Simulation summary

CoRu<sub>6</sub>Mo in Cmm2, orthorhombic
functional: MACE-MPA-0 (machine-learned potential)
cell volume: 220.8 Å³
number of atoms in the cell: 16

TiGe<sub>2</sub>O<sub>6</sub> in C2, monoclinic
functional: SevenNet-0 (machine-learned potential)
cell volume (18 atoms): 294.4 Å³
volume per atom: 16.36 Å³